DFT-LDA predicts that Hf3Zr3C [P1] (remark: doubtful: it includes the strain energy of another functional's geometry) has a mixing energy relative to Hf6C and Zr6C in the P-31m structure of 5.376 meV per atom.